CuIn2Se4 (space group I-4) by G₀W₀@r2SCAN -> G0W0 electron lifetime at 2 eV 12.1 fs, G₀W₀ IMFP for 2 eV electrons 5.0 nm, G₀W₀ IMFP for 5 eV electrons 1.1 nm, G0W0 hole lifetime at 2 eV 1.0 fs, G0W0 hole inelastic mean free path at 2 eV 0.167 nm
La2RuN3 (space group Immm, #71) by r2SCAN -> enthalpy of formation -1.11 eV atom⁻¹
Sc6AgGa3 (space group P2_1/m, #11) by r2SCAN -> magnetisation μ_0M 0.081 T, spin polarisation at the Fermi level 18 %
Sr (111) bonded to ScN (001) (rock salt structure) by r2SCAN+rVV10 -> film–substrate separation 2.78 Å
Y3Rh2Sb3 (space group R-3m) by r2SCAN, harmonic -> softest optical mode frequency at the Γ point (r2SCAN, negative for an unstable mode) 66 cm⁻¹, ω_max(Γ) (r2SCAN, no LO-TO splitting) 197 cm⁻¹, lowest r2SCAN phonon frequency at zone-boundary points q = G/2 (negative if imaginary) -14 cm⁻¹, r2SCAN imaginary soft-mode frequency (most negative value, 0 if none) -14 cm⁻¹, highest r2SCAN phonon frequency 207 cm⁻¹
RbCdAs (space group P4/nmm, #129) by LDA -> calculated band gap 0.00 eV
LuNiSn4 (space group Cmmm, #65) by r2SCAN -> Lu 5d contribution to N(E_F) in states per eV per Lu atom 0.44, Lu 4f contribution to N(E_F) in states per eV per Lu atom 0.002, Ni 3d contribution to N(E_F) in states per eV per Ni atom 0.40, Sn 5s contribution to N(E_F) in states per eV per Sn atom 0.054, Sn 5p contribution to N(E_F) in states per eV per Sn atom 0.27
Ag2HgGeTe2S2 (space group C2, #5), In-for-Ge substitution (InGe) by a hydrogen-like model (on r2SCAN+rVV10's band mass) (remark: a hydrogen-like estimate) -> acceptor level above the VBM 0.04 eV, deepest defect level measured from the nearest band edge 0.04 eV
YSc2AlO (space group P4/mmm) by r2SCAN -> unsigned quadrupole coupling constant (QCC) of O 0.312 MHz, highest ν_NQR(O) 0.094 MHz
Na3La2NpSe6 (space group C2/m, #12) by HSE06 -> calculated band gap 2.17 eV
3R-CuGaO2 by r2SCAN -> orientationally averaged static dielectric constant ε(0) 9.5, average polar optical phonon energy ħω_po 72 meV, mean phonon energy 44 meV
SrGaAl (space group P4/nmm, #129) by r2SCAN -> enthalpy of formation -0.46 eV atom⁻¹
Si3C (space group P-4m2, #115), electrons by r2SCAN with spin–orbit coupling (remark: The undoped crystal's own electrons and holes change the coefficient by 10 μV/K or more up to 10²⁰ per cm³ at 300 K, up to 10²⁰ at 600 K and up to 10²¹ at 900 K, and the second set's often at heavier doping and lower temperature too. Those values, of which some even have their sign reversed, hang on the overlap, and on giving electrons and holes the same relaxation time. r2SCAN can close a real gap. HSE06 gives these bands no gap) -> maximum power factor per unit relaxation time (PF/τ) at 300 K 2.9 ×10¹⁰ W/(m K² s), maximum power factor per unit relaxation time (PF/τ) at 600 K 9.4 ×10¹⁰ W/(m K² s), maximum power factor per unit relaxation time (PF/τ) at 900 K 15 ×10¹⁰ W/(m K² s)
ZrWV4 (space group F-43m, #216) by MACE-MPA-0 (machine-learned potential) -> v_L (polycrystal) 5.631 km s⁻¹, transverse wave speed c_T in a polycrystalline solid 2.649 km s⁻¹, Debye temperature from elastic constants 357.5 K
Hf4ZnGaN2 (space group P-6m2, #187), Hg-for-Zn substitution (HgZn), 1 out of 4 by r2SCAN -> lattice parameter a 3.220 Å, length of lattice vector c 13.88 Å, average distance from the dopant site to its 12 nearest neighbors 3.079 Å, change in average atomic volume 0.934 %
PbAuScO5 (space group P2_12_12_1, #19), spin polarisation off by r2SCAN+rVV10 -> average volume per atom 13.4 Å³/atom
NaNiTiS4 (space group Cm, #8), at 2.5 GPa by HSE06 -> calculated band gap 0.00 eV
Na2Bi2O2SSe (space group P4mm, #99) by r2SCAN+D3(BJ) -> CBM effective mass 0.26 m_e
rhombohedral perovskite LaGaO3, at 15 GPa by PBEsol -> lowest optical-branch frequency at the BZ center (negative for an imaginary mode) 24.30 cm⁻¹
HfAuZn2 (space group F-43m) by LDA -> lowest optical-branch frequency at the BZ center (negative for an imaginary mode) 119.2 cm⁻¹
MgTaGe (space group P4/nmm), (001) surface, 14.0 Å film by LDA -> average DOS within approximately ±0.2 eV of the Fermi level 0.597 states/eV per atom
bcc Mo (110) covered by cubic CoSi2 (110), fit 3 by r2SCAN+rVV10 -> ideal work of separation 4.65 J/m², minimum interfacial distance 2.51 Å, work function of CoSi2 minus that of Mo 0.308 eV
La2NiSnO6 (space group P21/c), at 300 K by r2SCAN+U -> cubic anharmonic force as a percentage of the harmonic force at classical thermal displacements 15, four-phonon scattering as a percentage of all scattering of heat-carrying phonons 6, coherences' conductivity κ_C as a percentage of total lattice thermal conductivity 9
Sc2NiRu5B2 (space group P4/mbm, #127) by r2SCAN -> Sc 3d electron count per atom (filled states) 1.8, occupied Sc 3d band centre relative to E_F -2.35 eV, Ni 3d electron count per atom (filled states) 8.7, occupied Ni 3d band centre relative to E_F -2.06 eV, Ru 4d electron count per atom (filled states) 7.3, occupied Ru 4d band centre relative to E_F -2.57 eV